Simulation summary

compound & space group & theory & avg. Im ε_inter for λ from 800 to 2500 nm \\
\hline
Hf4Zn2CN & #164 & r2SCAN & 25 \\
YCr2Si2 & #139 & r2SCAN & 19 \\